{"formula": "orthorhombic Ag1 H8 In1 Rb4", "sg": "Cmmm", "xc": "PBE", "cell volume V [Å³]": 668.6, "number of formula units Z": 2}
{"formula": "tetragonal niobium diphosphide", "sg": "I4/mmm", "xc": "vdW-DF", "cell volume V [Å³]": 91.79, "number of formula units Z": 2}
{"formula": "cubic Ag1 Cl6 Cs2 Ho1", "sg": "Fm3̄m", "xc": "r2SCAN+rVV10", "cell volume V (40 atoms) [Å³]": 1190}
{"formula": "hexagonal Co6 Ta1 W1", "sg": "P6̄m2", "xc": "EAM (force field)", "cell volume V (8 atoms) [Å³]": 97.32}
{"formula": "ScIr2", "sg": "I-42d", "xc": "r2SCAN", "cell volume V (12 atoms) [Å³]": 198.6}
{"formula": "trigonal In4 Mg4 Si1 Te12", "sg": "P3", "xc": "r2SCAN+rVV10", "cell volume V [Å³]": 700.6, "number of atoms in the cell": 21, "volume per atom [Å³]": 33.36}
{"formula": "trigonal Ga2 Se1 Te1", "sg": "P3̄m1", "xc": "rev-vdW-DF2", "cell volume V [Å³]": 445.5, "number of formula units Z": 4}
{"formula": "orthorhombic Cs2 Ni4 S1 Se3", "sg": "Amm2", "xc": "r2SCAN", "cell volume V [Å³]": 446.0, "number of formula units Z": 2}